Computed values

At the DFT (r2SCAN) level, Al4ZnTa [Pmmm, #47] shows a distance to the convex hull of 120 meV/atom, a cohesive energy of the solid of 4.09 eV atom⁻¹, a total DOS at the Fermi energy of 0.30 per eV per atom, a Sommerfeld constant without mass enhancement of 4.20 mJ/(mol K²), a mass density of 6.19 g cm⁻³ and a formation energy with SOC of -0.125 eV atom⁻¹.
According to DFT (r2SCAN), Sc3Ag2Zn7 [R-3m] has a distance to the convex hull of 40 meV/atom, a cohesive energy of the solid of 2.64 eV atom⁻¹, a total DOS at the Fermi energy of 0.61 per eV per atom, a Sommerfeld constant without mass enhancement of 17.4 mJ/(mol K²) and a mass density of 6.68 g cm⁻³.
According to DFT (r2SCAN), Rh3AgCa2O8 [R3m, #160] has a heat capacity at 50 K and constant volume of 41 J/(mol K), a heat capacity at 100 K and constant volume of 102 J/(mol K), a heat capacity at 200 K and constant volume of 210 J/(mol K), a heat capacity at 298 K and constant volume of 269 J/(mol K), a heat capacity at 600 K and constant volume of 326 J/(mol K) and a heat capacity at 1000 K and constant volume of 340 J/(mol K).
According to PBEsol+DMFT, Fe5NiAl6 [Cmmm] has an electronic specific-heat coefficient γ of 59.63 mJ/(mol K²).
According to r2SCAN+rVV10, ZrHgCuI6 [Cm, #8] has a distance to the convex hull of 78 meV/atom, a cohesive energy of the solid of 2.80 eV atom⁻¹, a total DOS at the Fermi energy of 0.16 per eV per atom, a Sommerfeld constant without mass enhancement of 3.51 mJ/(mol K²), a mass density of 5.53 g cm⁻³ and a formation energy with SOC of -0.609 eV atom⁻¹.
At the r2SCAN+rVV10 level, NiTaTe2 [P21/c, #14] shows a distance to the convex hull of 0.0 meV/atom, a cohesive energy of the solid of 4.98 eV atom⁻¹, a total DOS at the Fermi energy of 0.40 per eV per atom, a Sommerfeld constant without mass enhancement of 3.76 mJ/(mol K²), a mass density of 9.06 g cm⁻³ and a formation energy with SOC of -0.412 eV atom⁻¹.
According to r2SCAN+rVV10, Cu2AgK2Cl6 [C2/m, #12] has a distance to the convex hull of 49 meV/atom, a cohesive energy of the solid of 3.18 eV atom⁻¹, a total DOS at the Fermi energy of 0.36 per eV per atom, a Sommerfeld constant without mass enhancement of 9.3 mJ/(mol K²) and a mass density of 3.15 g cm⁻³.
According to DFT (r2SCAN), Ag8Ge [I4/mmm] has a distance to the convex hull of 63 meV/atom, a cohesive energy of the solid of 2.92 eV atom⁻¹, a total DOS at the Fermi energy of 0.25 per eV per atom, a Sommerfeld constant without mass enhancement of 5.31 mJ/(mol K²) and a mass density of 9.98 g cm⁻³.